Computed values

Task: estimate the r2SCAN+rVV10 with HSE06 band edges result for P63/mmc YCuO2(11-22) on Pm-3m BaZrO3(100).
Answer: VBM of the film relative to the substrate 0.58 eV and CBM of the film relative to the substrate -0.17 eV

Task: estimate the r2SCAN + spin-orbit coupling result for PtMn$_3$Nb$_2$ (P6$_3$/mmc).
Answer: magnetocrystalline anisotropy K 1.45 MJ/m³ and magnetocrystalline anisotropy energy 0.28 meV per magnetic atom